DFT results

La2Rh8As [Amm2, No. 38]
functional: DFT-r2SCAN
Fermi-level density of states: 1.00 per eV per atom

Im-3m W(111) on R-3m YOF(0001)
functional: r2SCAN+rVV10
remark: this method failed a lab check: work of separation
work of separation W_sep: 0.70 J/m2

LaPd2GaGe [P4/nmm]
functional: DFT-r2SCAN
reflectivity at 450 nm: 42 %
reflectivity at 550 nm: 51 %
reflectivity at 633 nm: 56 %
reflectivity at 650 nm: 57 %

CuSbS2 (copper antimony disulphide) [C2/c, No. 15]
functional: DFT-r2SCAN
hole effective mass at 3° from [101]: 0.90 m_e
hole effective mass at 7° from [10−1]: 4.6 m_e
hole effective mass along the b axis: 4.7 m_e

Mg2PdPt3Si4 [P-4m2, No. 115]
functional: DFT-r2SCAN
real relative permittivity (n² − k²) at 633 nm: -5.3
absorptive part ε_2 of the complex permittivity for 633 nm light: 16

CuPdSbS3 [P2_12_12_1, No. 19], tin replacing antimony (Sn(Sb)), in the growth that favours it most
functional: r2SCAN with HSE06 band edges
remark: further charges may be stable
defect formation energy E^f for a mid-gap Fermi level: 0.37 eV

MgCd4Se5 [I-4]
functional: PET-OMAD-S+D3(BJ) (machine-learned potential)
bulk elastic modulus: 55 GPa

Co2Ni7 [P-31m, No. 162]
functional: DFT-r2SCAN
ΔE_f: 0.00 eV per atom

Heusler HfCo2Ga
functional: SOGGA
calculated electronic band gap: 0.00 eV

Tl2BaTe2 [R-3m, No. 166]
functional: AFQMC on cohesion (against r2SCAN)
auxiliary-field quantum Monte Carlo correction to the cohesive energy: 0.05 eV per atom

CaGe2VO6 [C2/c, No. 15]
functional: r2SCAN+U
m_e*: 0.48 m_e

K2HfTeO6 [Fm-3m, No. 225]
functional: DFT-r2SCAN
distance between the nearest tellurium and oxygen atoms: 1.93 angstrom
distance between the nearest hafnium and oxygen atoms: 2.08 angstrom
distance between the nearest potassium and oxygen atoms: 2.83 angstrom

InGaB2N4 [I-42m, No. 121], neutral gallium antisite on the boron site (Ga(B)), 72-atom cell, from the pure elements
functional: MS2
remark: doubtful: it includes the strain energy of another functional's geometry
defect formation enthalpy ΔH_f: -0.38 eV

NpMn2Si2 [I4/mmm, No. 139]
functional: DFT-r2SCAN
plasma energy: 1.51 eV
RMS Fermi velocity: 2.41 ×10⁵ m/s
product of resistivity and mean free path: 57.1 ×10⁻¹⁶ Ω m²
ω_p,min: 1.49 eV
ħω_p (max): 1.55 eV
resistivity × MFP along the best axis: 55.1 ×10⁻¹⁶ Ω m²

Hg3GeS2F6 [P-3m1]
functional: DFT-HSE06
calculated electronic band gap: 4.21 eV

K2Pt(NO2)4Cl2 [P2_1/c, No. 14]
functional: DFT-r2SCAN
electron occupation of the 3p subshell per chlorine atom: 5.5
occupied Cl 3p band center relative to the valence band maximum: -1.78 eV
electron occupation of the 2p subshell per oxygen atom: 4.4
occupied O 2p band center relative to the valence band maximum: -3.66 eV

cubic perovskite lanthanum aluminium oxide
functional: DFT-r2SCAN
calculated electronic band gap: 4.02 eV
lab value: LaAlO3 (perovskite, R-3c): band gap 5.6 eV

La2Zn3Hg3Si2 [C2, No. 5]
functional: AM05
remark: doubtful: it includes the strain energy of another functional's geometry
alloy formation enthalpy from the I4mm parent compounds LaZn3Si and LaHg3Si: -16.48 meV atom⁻¹

Sr4CrTaO8 [Cmmm, No. 65], at 300 K
functional: r2SCAN+U
a-axis lattice thermal conductivity: 4.7 W/(m·K)
κ_L,b: 3.4 W/(m·K)
κ_lat (c axis): 4.3 W/(m·K)

LaAg3F6 [P2_1/c, No. 14]
functional: DFT-r2SCAN
electron occupation of the 4d subshell per silver atom: 9.9
occupied Ag 4d band center relative to the valence band maximum: -1.26 eV
electron occupation of the 5d subshell per lanthanum atom: 0.9
occupied La 5d band center relative to the valence band maximum: -3.95 eV
electron occupation of the 4f subshell per lanthanum atom: 0.2
occupied La 4f band center relative to the valence band maximum: -3.06 eV

MoCoSi [P-62m, No. 189]
functional: MACE-MPA-0 (machine-learned potential)
ΔE_f: -0.46 eV per atom

ScCoB4 [Pbam, No. 55]
functional: DFT-r2SCAN
unscreened Drude ħω_p: 2.80 eV
minimum principal-axis bare plasma energy ħω_p,min: 2.64 eV
position of the lowest plasmon resonance: 22.55 eV
solar absorptance α_s (opaque): 51 %
luminous transmittance T_lum for a 10 nm thin film: 30 %
spectral width of the indefinite-permittivity range: 0.00 eV

HgCo(SeCN)4 (cobalt mercury tetraselenocyanate) [I-4, No. 82]
functional: DFT-r2SCAN
m_e*: 7.00 m_e

ZrZn2Ge2 [Cmcm, No. 63]
functional: DFT-r2SCAN
11 component of the elastic stiffness tensor in Voigt notation: 206 GPa
12 component of the elastic stiffness tensor in Voigt notation: 76.1 GPa
13 component of the elastic stiffness tensor in Voigt notation: 67.9 GPa
22 component of the elastic stiffness tensor in Voigt notation: 143 GPa
23 component of the elastic stiffness tensor in Voigt notation: 76.8 GPa
33 component of the elastic stiffness tensor in Voigt notation: 203 GPa

Ba2CaB6O12 [R-3, No. 148]
functional: DFT-r2SCAN
ΔE_f: -2.92 eV per atom

Y8P3Te3S [R-3m]
functional: r2SCAN+rVV10
S quadrupolar coupling constant C_Q (absolute value): 0.624 MHz
max. NQR freq. (S): 0.312 MHz

Ti3NbMoAl [I4/mmm, No. 139]
functional: DFT-HSE06
remark: without LO-TO splitting
top zone-centre optical mode: 307 cm-1

ScTaIr2 [Pm]
functional: DFT-r2SCAN
real relative permittivity (n² − k²) at 633 nm: 1.9
absorptive part ε_2 of the complex permittivity for 633 nm light: 23

Cs3Cu3P2 [R-3m, No. 166]
functional: DFT-HSE06
calculated smallest direct gap: 2.04 eV

LiInSi2O6 [C222]
functional: MACE-MPA-0+D3(BJ) (machine-learned potential)
ΔE_f: -2.54 eV per atom

BeMg4S4Te [R3m, No. 160]
functional: DFT-r2SCAN
lowest ω_opt(Γ) (< 0 if imaginary): 32.12 cm-1

AgHg2AlS4 [I-42m, No. 121], lithium replacing mercury (Li(Hg)), in the growth that favours it most
functional: r2SCAN with HSE06 band edges
remark: further charges may be stable
formation energy at the VBM for charge state -1: 1.10 eV